Simulation summary

MgAl2SiN4 in Pmn21, orthorhombic (carriers: holes) was studied in full matrix elements in PBEsol, on HSE06's bands, where its μ_p (full-matrix-element calculation) equals 22 cm²/Vs.